r2SCAN gives ScCoSn3 (Cmmm) a Sc 3d orbital occupancy per atom of 1.8, an occupied Sc 3d band centre relative to E<sub>F</sub> of -1.61 eV, a Co 3d orbital occupancy per atom of 8.1, an occupied Co 3d band centre relative to E<sub>F</sub> of -1.44 eV, a Sn 5s orbital occupancy per atom of 1.4 and an occupied Sn 5s band centre relative to E<sub>F</sub> of -7.77 eV.